1. Sn2O(CN2) (tin(II) oxide carbodiimide) (space group Pccn, no. 56), N(O): r2SCAN with HSE06 band edges (remark: further charges may be stable) (0/-1) acceptor level above the valence band 0.14 eV, (0/-1) acceptor level below the conduction band 1.86 eV
2. intermetallic ScZr2Mn9 (space group C2, no. 5): r2SCAN V_zz at the Sc nucleus 1.00 ×10²¹ V/m², asymmetry parameter η of the Sc EFG tensor 0.55, magnitude of the Sc quadrupole coupling constant 5.33 MHz, highest nuclear quadrupole resonance frequency of scandium 1.11 MHz, V_zz at the Zr nucleus 3.64 ×10²¹ V/m², asymmetry parameter η of the Zr EFG tensor 0.86
3. C10H24Cl4CuN4S2 (space group P-1, no. 2): r2SCAN+rVV10 shifted to the HSE06 gap principal refractive index at 589 nm (axis inclined 35° to c) 1.60, index of refraction at 589 nm along a principal axis tilted 28° from a 1.77, index of refraction at 40° to the b-axis for a wavelength of 589 nm 1.82
4. La8O3N4 (space group C2/m, no. 12): r2SCAN mean atomic volume 19.1 Å3/atom
5. potassium plutonium zirconium selenide (K4Pu3ZrSe8) (space group R-3m, no. 166): r2SCAN+rVV10 per-atom electron population of the occupied Se(4p) states 4.7, occupied Se 4p band center relative to the Fermi level -3.49 eV
6. intermetallic Ti3MoZn2 (space group Cmmm, no. 65): r2SCAN perceptual lightness L* 78, a* 1, b* coordinate in CIELAB colour space -1, chroma C* 2
7. intermetallic Mg9InBi2 (space group P4/mmm, no. 123): r2SCAN modulus of rigidity 20.6 GPa, modulus of elasticity 53.5 GPa, Poisson ratio (ν) 0.30, ρ 4.47 g cm⁻³, bulk modulus 43.7 GPa, universal anisotropy index A^U 0.03
8. lanthanum telluride (La2Te) (space group R-3m, no. 166), (10-17) surface: r2SCAN+rVV10 vacuum work function 2.83 eV
9. wollastonite (calcium metasilicate) (space group P-1, no. 2), O(i): r2SCAN with HSE06 band edges number of unpaired electrons per defect of charge +2 0.00, number of unpaired electrons per defect of charge +1 1, number of unpaired electrons per defect of charge 0 0.00, number of unpaired electrons per defect of charge -2 0.00
10. intermetallic TmRhGa (space group Pnma, no. 62): r2SCAN (remark: 4f moments left out) net magnetic moment μ 0.00 μB/atom
11. intermetallic Ca2GaSn (space group P21/m, no. 11): r2SCAN resistivity–mean free path product along the worst axis 81.8 ×10⁻¹⁶ Ω m²
12. KAsF6 (potassium hexafluoroarsenate) (space group R-3m, no. 166), S(F): HSE06 (remark: further charges may be stable) (0/-1) acceptor level above the valence band 5.78 eV, (0/-1) acceptor level below the conduction band 2.18 eV
13. intermetallic Sr2NiZn4Ga3 (space group P-4m2, no. 115): r2SCAN R(450 nm) 56 %, R(550 nm) 60 %, R(633 nm) 56 %, R(650 nm) 57 %
14. film of Cu (001) on ZnO (10−10) (wurtzite structure): r2SCAN+rVV10 (remark: this method failed a lab check: a work of adhesion's change between two substrates) interfacial work of separation 1.72 J m-2, adhesion work (no more than twice the surface energy of the metal) 1.72 J m-2, θ_c 98.6 deg
15. yttrium aluminum oxide (Y4Al4O11) (space group P1, no. 1): r2SCAN electron Fröhlich coupling constant 3.44, electron polaron stabilization energy 274 meV, electron-polaron mass m_pol 5.5 m_0, Fröhlich polaron coupling constant for holes 2.70, hole polaron stabilization energy 211 meV, average ħω_LO 76 meV
16. zinc silicate-II, P(Si): r2SCAN with HSE06 band edges (+1/0) donor level above the valence band 4.67 eV, (+1/0) donor level below the conduction band 0.06 eV
17. YGe3 (space group Cmcm), at 2 GPa: HSE06 density of states within about 0.2 eV of the Fermi energy 0.289 states/eV per atom
18. SnIn17GdSe8S9 (space group P3m1, no. 156): r2SCAN+rVV10 enthalpy of formation -0.57 eV atom⁻¹
19. intermetallic Cr4AlGa (space group P4/nmm, no. 129), superlattice period 2 + 2: rSCAN density of states within about 0.4 eV of the Fermi energy 0.722 states/eV per atom
20. intermetallic Na4HgBi2 (space group R-3m, no. 166): r2SCAN+rVV10 enthalpy of formation -0.36 eV atom⁻¹
21. CdBiSe2I (space group C2/m, no. 12), electron carriers: HSE06+SOC 600 K Seebeck coefficient when doped to 1e+18 carriers per cubic centimeter -600 uV/K, 600 K Seebeck coefficient when doped to 1e+19 carriers per cubic centimeter -402 uV/K, 600 K Seebeck coefficient when doped to 1e+20 carriers per cubic centimeter -211 uV/K, 600 K Seebeck coefficient when doped to 1e+21 carriers per cubic centimeter -28 uV/K
22. B2 MgLu (space group Pm-3m, no. 221): r2SCAN absorptive part of the interband relative permittivity at 0.5 eV 17, absorptive part of the interband relative permittivity at 0.75 eV 20, absorptive part of the interband relative permittivity at 1 eV 15, absorptive part of the interband relative permittivity at 1.25 eV 22, absorptive part of the interband relative permittivity at 1.5 eV 25, absorptive part of the interband relative permittivity at 2 eV 15
23. Mo2Si4O23P4 (space group P-1, no. 2): r2SCAN+U (remark: without LO-TO splitting) ω_max(Γ) 1262 1/cm
24. rubidium praseodymium beryllium fluoride (RbPrBeF6) (space group P21/m, no. 11): HSE06 (remark: 4f levels left out) calculated electronic band gap 9.53 eV